DFT (PBEsol) run on V3AsN in Cmcm, no. 63 finished: incompressibility = 216 GPa
DFT (r2SCAN) run on MgZr2Pd2 in P42/mnm finished: incompressibility = 122 GPa
SCAN run on cubic Sc2O3 in Ia-3 finished: incompressibility = 185 GPa; vs measured: bulk modulus 154 GPa
r²SCAN+U run on Mn3Si3O10 in C2/c finished: incompressibility = 80 GPa
DFT (r2SCAN) run on EuAg5 in P6/mmm, no. 191 finished: incompressibility = 74 GPa
B3LYP run on hexagonal lutetium manganite in P6_3cm, no. 185 finished: incompressibility = 168 GPa
DFT (r2SCAN) run on hcp Cd in P63/mmc finished: incompressibility = 48 GPa; vs measured: bulk modulus 46.7 GPa (300 K)
DFT (LDA) run on B2 TiNi in Pm-3m finished: incompressibility = 191 GPa; vs measured: bulk modulus 140 GPa (B2)
DFT (PBEsol) run on ordered In0.2Al0.8As0.4Sb0.6 in R3m, no. 160 finished: incompressibility = 56 GPa
SevenNet-l3i5 (machine-learned potential) run on LaScPd5PtSi in Cm, no. 8 finished: incompressibility = 132 GPa
DFT (r2SCAN) run on ScZr3N3 in Pm-3m, no. 221 finished: incompressibility = 207 GPa
DFT (PBEsol) run on tungsten diarsenide (WAs2) in P-6m2, no. 187 finished: incompressibility = 120 GPa